First-principles data

formula	symmetry	method	result
Cu2CdSnTeSe3	Cm	r²SCAN+rVV10	E_f -0.38 eV/atom
SrEuAu2Sb2	P-3m1	r²SCAN+rVV10	small-sphere absorption in water over the 400–700 nm range 13 μm²/μm³; small-sphere absorption in water over the 700–1350 nm range 3.1 μm²/μm³
LiRuO2	C2/m	r2SCAN	volumetric mass density 6.29 g/cm^3; E_hull (compound itself excluded from the hull) 86 meV atom⁻¹; cohesive energy 4.82 eV/atom
Ag2HgGeSeS3	Cm	r²SCAN, without spin-orbit coupling, at 300 K	electron DOS mass 0.11 m_e; m*_DOS,h 2.29 m_e